Computed values

Crystal; Symmetry; Functional; Excess of the least direct gap over the band gap by DD-r2SCANH [eV]
Li5Mg2AlP4; I-42m; DD-r2SCANH; 0.00